Simulation summary

compound & symmetry & case & functional & remark & result \\
\hline
BaInGe & P3m1 & - & r²SCAN & - & elastic constant C$_{11}$ 90.7 GPa; elastic constant C$_{12}$ 20.6 GPa; elastic constant C$_{13}$ 21.1 GPa; elastic constant C$_{33}$ 58.0 GPa; elastic constant C$_{44}$ 30.5 GPa; elastic constant C$_{14}$ -9.8 GPa \\
hexagonal Y$_{2}$AgCuO$_{4}$ & P-6m2, hexagonal & n-type carriers & r2SCAN+SOC & - & 900 K Seebeck coefficient when doped to 1e+18 carriers per cubic centimeter -643 uV/K; 900 K Seebeck coefficient when doped to 1e+19 carriers per cubic centimeter -445 uV/K; 900 K Seebeck coefficient when doped to 1e+20 carriers per cubic centimeter -253 uV/K; 900 K Seebeck coefficient when doped to 1e+21 carriers per cubic centimeter -104 uV/K \\
orthorhombic Hf$_{4}$Co$_{3}$Cu & Pmm2, orthorhombic & - & r²SCAN & - & largest sphere-integrated spin magnetic moment 0.89 μ_B \\
monoclinic Ga$_{2}$Si$_{2}$O$_{7}$ & P2$_{1}$/c, monoclinic & - & Boltzmann equation in r2SCAN & - & off-diagonal share of the lattice thermal conductivity at 300 K from r2SCAN Boltzmann transport 3.67 %; ratio of maximum to minimum directional lattice thermal conductivity at 300 K from the Boltzmann transport equation with the r2SCAN functional 1.32; minimum over directions of the r2SCAN lattice thermal conductivity (LTC) at 300 K 8.68 W/(m K); mean relative spectral width of the phonon modes at 300 K from Boltzmann transport theory at the r²SCAN level 1.48 %; orientation-averaged phonon thermal conductivity at 300 K from r²SCAN Boltzmann transport calculations 10.19 W/(m K) \\
tetragonal CaZnF$_{4}$(001) surface & I4$_{1}$/a, tetragonal & outermost layer 2 F, subsurface CaZn, from the bulk band edges & r²SCAN & - & surface ionization potential (IP) 9.00 eV \\
tetragonal BaAl$_{3}$Si & I4mm, tetragonal & - & GGA-PBEsol & doubtful: two programs disagree under PBEsol & volume per atom 21.8 Å³/atom \\
monoclinic K$_{2}$Si$_{2}$S$_{5}$(010) surface & C2/c, monoclinic & - & r2SCAN+rVV10 & - & γ$_{surf}$ 0.25 J/m² \\
tetragonal AgCuHgSiS$_{4}$ & I-4, tetragonal & Al$_{\mathrm{Si}}$ defect, defect formation energy minimized over growth conditions & r2SCAN with HSE06 band edges & - & defect formation energy at the valence band maximum (q = +1) 1.38 eV; defect formation energy at the valence band maximum (q = 0) 1.21 eV; defect formation energy at the valence band maximum (q = -1) 1.30 eV \\
CoO2H & R-3m & electrons & r2SCAN+U+SOC & - & 300 K Seebeck coefficient when doped to 1e+18 carriers per cubic centimeter -686 uV/K; 300 K Seebeck coefficient when doped to 1e+19 carriers per cubic centimeter -488 uV/K; 300 K Seebeck coefficient when doped to 1e+20 carriers per cubic centimeter -293 uV/K; 300 K Seebeck coefficient when doped to 1e+21 carriers per cubic centimeter -121 uV/K \\
rhombohedral Ti$_{3}$ON & R3c, rhombohedral & - & r²SCAN & - & Fermi-level DOS projected onto Ti 3d orbitals (per eV per Ti atom) 0.84; Fermi-level DOS projected onto O 2p orbitals (per eV per O atom) 0.090; Fermi-level DOS projected onto N 2p orbitals (per eV per N atom) 0.12 \\
Cu13Ge3MoS16 & P-43n & (110) surface, ending in Cu3GeS4 over Cu3GeS4 and Cu4MoS4 & r²SCAN & - & work function Φ 5.38 eV \\
CaAl2O4 & P21/c & - & r²SCAN & - & Al 3p electron count per atom (filled states) 0.7; mean energy of the filled aluminum 3p states measured from the valence band edge -2.83 eV; O 2p electron count per atom (filled states) 5.3; mean energy of the filled oxygen 2p states measured from the valence band edge -1.78 eV \\
HgTe & P3221 & F on Te's site & r2SCAN+rVV10 with HSE06 band edges & - & ε(+/-) − E$_{v}$ 0.41 eV; E$_{c}$ − ε(+/-) 0.54 eV \\
orthorhombic K$_{2}$PdO$_{2}$ & Immm, orthorhombic & - & GW (G0W0 from r2SCAN) & - & calculated energy gap 3.68 eV \\
orthorhombic Ta$_{2}$FeB$_{2}$ & Cmmm, orthorhombic & - & r²SCAN & - & shortest B–B bond length 1.81 Å; d$_{NN}$(Fe–B) 2.36 Å; d$_{NN}$(Ta–B) 2.38 Å \\
tetragonal FeCo$_{3}$Zn$_{4}$ & P4/mmm, tetragonal & - & OFR2 & - & magnetization M 0.75 μ_B/atom \\